When La on Ba's site in BaTe2F10 (C2/c) is calculated with hybrid DFT (HSE06), the ε(−/+) − Ev is 4.52 eV and the Ec − ε(−/+) is 2.04 eV. When the Zn self-interstitial (Zn_i) in tetragonal ZnCN2 (zinc cyanamide) (I-42d) is calculated with hybrid DFT (HSE06) (remark: further charges may be stable), the ε(0/2+) − Ev is 2.81 eV and the Ec − ε(0/2+) is 2.11 eV. When a N vacancy (VN) in orthorhombic InGa2N3 (Cmc21) (site 4a: 0 0.19 0.59) is calculated with DD-RSH-CAM (remark: further charges may be stable), the ε(+/3+) − Ev is 0.57 eV, the Ec − ε(+/3+) is 1.86 eV, the ε(0/+) − Ev is 2.41 eV and the Ec − ε(0/+) is 0.02 eV. We ran DFT (r2SCAN) on holes trapped by the film itself in glassy Si4N2O5 (site average) (remark: the same calculation in HSE06 failed its lab check in oxides; a learned potential made the glass; only 2 of 6 sites gave a value) and found that its ε(+/2+) − Ev is -2.04 eV and its ε(0/2+) − Ev is -1.20 eV. We ran PBE0 on an Al–Zn defect pair (AlGa–ZnGa) in monoclinic InGaZnO4 (IGZO) (P2/m) (chemically ordered alloy) and found that its ε(−/0) − Ev is 1.08 eV. When Mg on the Tb site (MgTb) in hexagonal Tb3WO6(BO3) (P63) is calculated with hybrid DFT (HSE06) (remark: 4f levels left out), the ε(−/+) − Ev is 1.25 eV and the Ec − ε(−/+) is 3.62 eV. When F on the S site (FS) in rhombohedral ordered Mg0.8Hg0.2S (R3m) (site 3a: 0 0 0.95) is calculated with r2SCAN with HSE06 band edges (remark: further charges may be stable), the ε(−/+) − Ev is 1.24 eV and the Ec − ε(−/+) is 1.04 eV. When vanadium on the Sb site in double perovskite Sr2SmSbO6 is calculated with hybrid DFT (HSE06) (remark: 4f levels left out), the ε(0/2+) − Ev is 1.23 eV, the Ec − ε(0/2+) is 4.40 eV, the ε(−/0) − Ev is 2.65 eV, the Ec − ε(−/0) is 2.98 eV, the ε(2−/−) − Ev is 3.76 eV and the Ec − ε(2−/−) is 1.87 eV. When Ta on the Nb site (TaNb) in rhombohedral Li8TaNb7O24 (R3) (crystallographic site 9b, atomic coordinates (0.0, 0.5, 0.28)) is calculated with r2SCAN with HSE06 band edges (remark: further charges may be stable; Its formation energy is below zero at every Fermi level, so either the crystal takes up this defect in bulk, or a competing phase that would limit it isn't listed), the ε(0/4+) − Ev is 0.87 eV and the Ec − ε(0/4+) is 4.17 eV. We ran r2SCAN+rVV10 with HSE06 band edges on F on the O site (FO) in orthorhombic ZnMoTeO6 (P21212) (multiplicity 4, Wyckoff letter c, fractional position 0.22, 0.67, 0.11) and found that its ε(0/+) − Ev is 3.32 eV, its Ec − ε(0/+) is 0.81 eV, its ε(−/0) − Ev is 3.35 eV and its Ec − ε(−/0) is 0.78 eV. When Li on the Hg site (LiHg) in rhombohedral ordered Hg0.25Cd0.75Cl2 (R-3m) is calculated with r2SCAN+rVV10 with HSE06 band edges (remark: further charges may be stable), the ε(−/0) − Ev is 1.20 eV and the Ec − ε(−/0) is 2.58 eV. We ran DD-RSH-CAM on S vacancy in SrAgSF (P4/nmm) (remark: further charges may be stable; The perfect crystal gains by a distortion that a defect or a carrier set off in another calculation, so it is probably unstable at 0 K, and these numbers are for the undistorted form) and found that its ε(+/2+) − Ev is 1.44 eV, its Ec − ε(+/2+) is 1.69 eV, its ε(0/+) − Ev is 1.51 eV and its Ec − ε(0/+) is 1.61 eV. When a H interstitial (H_i) in trigonal Ca3Cu2Zn2As4 (P-3m1) is calculated with hybrid DFT (HSE06), the ε(−/0) − Ev is 0.00 eV and the Ec − ε(−/0) is 0.67 eV. When a La–H defect pair (La_Hf–H_i) in tetragonal HfSiO4 (hafnium silicate) (I41/amd) is calculated with DFT (r2SCAN), the ε(2−/0) − Ev is 4.13 eV. When an O vacancy (VO) in monoclinic AgTeO3 (P21/m) (4f position, fractional coordinates 0.26, 0.06, 0.72) is calculated with r2SCAN with HSE06 band edges, the ε(2−/0) − Ev is 1.76 eV and the Ec − ε(2−/0) is 0.93 eV. When Co on Hf's site in amorphous HfAl2O5 (mean over sites) is calculated with hybrid DFT (HSE06) (remark: this method failed its lab check; a learned potential made the glass), the ε(−/0) − Ev is 1.03 eV, the Ec − ε(−/0) is 4.71 eV, the ε(2−/−) − Ev is 2.42 eV and the Ec − ε(2−/−) is 3.31 eV.